DFT results

C4H5N3O2 [P1], at 4 GPa by HSE06+D3 (remark: doubtful) -> electron effective mass 2.48 m_e
rhombohedral HfBa4O6 [R-3c] by r2SCAN -> shear modulus 39.5 GPa, E 103 GPa, Poisson ratio 0.30, volumetric mass density 6.80 g/cc, bulk modulus 83.1 GPa, elastic anisotropy index Aᵁ 0.37
tetragonal SnAuCu2Se4 [I-42m] by r2SCAN -> partial DOS of Cu 3d states at E_F per eV and Cu atom 0.53, partial DOS of Au 5d states at E_F per eV and Au atom 0.46, partial DOS of Sn 5s states at E_F per eV and Sn atom 0.014, partial DOS of Sn 5p states at E_F per eV and Sn atom 0.067, partial DOS of Se 4p states at E_F per eV and Se atom 0.57
orthorhombic GaCu5Si [Cmcm] by r2SCAN -> intensity reflection coefficient at 450 nm 60 %, intensity reflection coefficient at 550 nm 60 %, intensity reflection coefficient at 633 nm 67 %, intensity reflection coefficient at 650 nm 68 %
monoclinic Ni4Sc [C2/m] by r2SCAN -> Drude plasma energy ħΩ_p 3.47 eV, r.m.s. Fermi speed 2.73 ×10⁵ m/s, product of resistivity and mean free path 12.8 ×10⁻¹⁶ Ω m², lowest Drude plasma frequency 3.21 eV, highest plasma frequency ω_p in any direction 3.68 eV, ρλ product along the best axis 11.4 ×10⁻¹⁶ Ω m²
NbSiO4 [I41/amd] by r2SCAN -> constant-volume specific heat (Cv, 298 K) 0.532 J/g·K
trigonal Pd9Ca3GeB2 [P-3m1] by r2SCAN -> interband part of Im ε(ω) at a photon energy of 3 eV 8.8, interband part of Im ε(ω) at a photon energy of 5 eV 4.6
C12H9AuCl3N3 [P-1] by r2SCAN+rVV10 -> E_hull 302 meV per atom, cohesive energy per atom 4.90 eV/atom, volumetric mass density 2.49 g/cc, E_form (SOC) -0.060 eV/atom
P42/mnm GeO2(110) on P42/nmc HfO2(100) by r2SCAN+rVV10 with HSE06 band edges -> valence-band edge of the film above that of the substrate -0.223 eV, conduction-band edge of the film above that of the substrate -2.78 eV
rhombohedral GaScZnO4 [R3m], neutral oxygen vacancy defect by r2SCAN -> vacancy-induced change in total magnetic moment 0.00 μ_B
C2H5N5 [P31] by HSE06 -> theoretical band gap 6.71 eV
tetragonal Al2Fe2YC [P4/mmm] by r2SCAN -> volume-normalized absorption cross section of a small nanosphere in water (400–700 nm) 18 μm²/μm³, volume-normalized absorption cross section of a small nanosphere in water (700–1350 nm) 6.6 μm²/μm³
tetragonal Au5Cs8I [I-4] by r2SCAN -> EFG tensor eigenvalue V_zz for I 1.52 ×10²¹ V/m², I quadrupolar asymmetry parameter η_Q 0.00, unsigned quadrupole coupling constant (QCC) of I 25.3 MHz, highest I NQR frequency 7.59 MHz
cubic ThP2O7, mobile holes (h⁺) by HSE06+SOC (remark: The holes are so heavy that they may hop rather than move in bands, which the calculation assumes) -> maximum S²σ/τ at 300 K 6.6 ×10¹⁰ W/(m K² s), maximum S²σ/τ at 600 K 6.2 ×10¹⁰ W/(m K² s), maximum S²σ/τ at 900 K 6.2 ×10¹⁰ W/(m K² s)
monoclinic CoCaS2O8 [C2/m] by HSE06 -> lattice parameter a 8.086 angstrom, cell parameter along the b axis 5.228 angstrom, unit-cell parameter c 7.120 angstrom, volumetric mass density 3.216 g/cc, ⟨d_NN⟩ 1.582 angstrom, β (conventional cell) 92.44 °
tetragonal AgIr4Sc5(100) surface [P4/mmm], outermost layer Ir4Ag, subsurface 5 Sc and, on the other side, outermost layer 5 Sc, subsurface Ir4Ag by r2SCAN -> average surface energy 2.32 J/m², mean tensile surface stress averaged over in-plane directions 1.1 N/m
tetragonal CoBa2SbO6 [I4/mmm] by r2SCAN+U -> elastic constant C11 228 GPa, elastic constant C12 32.3 GPa, elastic constant C13 99.0 GPa, elastic constant C33 309 GPa, elastic constant C44 103 GPa, elastic constant C66 61.6 GPa
orthorhombic KCa4B3O9 [Ama2], barium replacing potassium by r2SCAN with HSE06 band edges -> zero-phonon line energy E_ZPL for capture of a hole by the defect with charge 0 5.56 eV, relaxation energy E_rel (hole capture, initial charge 0) 0.97 eV, average phonon energy for hole capture in charge state 0 69 meV, lower bound on the HR factor for hole capture at charge 0 14.0, ΔE_b (classical, nonradiative hole capture, q = 0) 5.42 eV, peak emission energy E_em for hole capture at charge 0 (if radiative) 4.59 eV
cubic ZrPdF6 [Fm-3m] by r2SCAN -> heat of formation -3.01 eV/atom
Zr7Ta [Fm-3m] by r2SCAN -> partial DOS of Zr 4d states at E_F per eV and Zr atom 1.14, partial DOS of Ta 5d states at E_F per eV and Ta atom 1.16
Al2MnO4 spinel [Fd-3m] by r2SCANh -> theoretical smallest valence-to-conduction band separation at the same k-point 4.31 eV
C10H14N4NiO10 [P-1] by HSEsol (remark: doubtful) -> electron effective mass 6.02 m_e
orthorhombic K3EuB2O6 [Pnnm] by r2SCAN -> shortest B–O bond length 1.38 angstrom, shortest Eu–O bond length 2.31 angstrom, shortest K–O bond length 2.74 angstrom
orthorhombic Ga3ZrSc2 [Cmmm] by r2SCAN -> L* (CIELAB colour) 81, CIELAB a* -1, CIELAB b* (+ yellow, − blue) 4, C* 4
trigonal Zn2SrP2 [P-3m1], n-type carriers by r2SCAN+SOC (remark: The undoped crystal's own electrons and holes change the coefficient by 10 μV/K or more up to 10¹⁸ per cm³ at 900 K, and the second set's often at heavier doping and lower temperature too. Those values hang on the gap, and on giving electrons and holes the same relaxation time. r2SCAN usually makes a gap too narrow. HSE06 gives these bands a gap of 1.45 eV) -> absolute Seebeck coefficient S(T = 300 K) at doping level N = 1e+18 cm⁻³ -524 μV K⁻¹, absolute Seebeck coefficient S(T = 300 K) at doping level N = 1e+19 cm⁻³ -328 μV K⁻¹, absolute Seebeck coefficient S(T = 300 K) at doping level N = 1e+20 cm⁻³ -150 μV K⁻¹, absolute Seebeck coefficient S(T = 300 K) at doping level N = 1e+21 cm⁻³ -47 μV K⁻¹
orthorhombic Ni6CoFe [Cmcm], +1% (010) biaxial strain by r2SCAN -> density of electronic states g(E) within roughly 0.4 eV on either side of the Fermi level 0.864 states/eV per atom, spin polarization near the Fermi level -68.46 %, largest local magnetic moment (spin contribution) 3.200 μ_B, E_strained − E_unstrained 1.866 meV per atom, average in-plane stress (tensile positive) 2.494 GPa
Ba6SnNb4O18 [R-3m], at 300 K by r2SCAN -> phonon frequency below which 50% of the heat is carried 50 cm⁻¹, phonon frequency below which 90% of the heat is carried 257 cm⁻¹
trigonal TcAgKCl6 [P-31c] by HSE06 -> theoretical smallest valence-to-conduction band separation at the same k-point 2.63 eV
cubic ordered Mg0.25Cd0.75S [P-43m] by r2SCAN+rVV10 and r2SCAN -> frequency of the most intense Raman mode 74 cm⁻¹, percentage of the total Raman spectral area in the strongest line 68, Raman scattering efficiency S of the strongest mode 200 ×10⁻⁹ per cm per sr, total Raman scattering efficiency 290 ×10⁻⁹ per cm per sr, Tr(ε_∞)/3 4.94
Ir(111) on SnO2(101) (rutile structure) by r2SCAN+rVV10 (remark: this method failed a lab check: a work of adhesion's change between two substrates) -> work of separation W_sep 2.09 J/m², interfacial work of adhesion (bounded above by 2γ of the metal) 2.09 J/m², contact angle (CA) 106 °
L21 MnRh2Si(211) surface by r2SCAN+rVV10 -> E_surf 2.28 J/m²
CuCo3(PO4)4 [Pm] by r2SCAN+U -> heat of formation -1.82 eV/atom